Calculated properties

r2SCAN run on NaPd5 (P6/mmm), (11-20) surface finished: specific surface energy = 1.3 J m-2
r2SCAN run on Ag2CdSiTeSe3 (P1), (100) surface finished: specific surface energy = 0.3 J m-2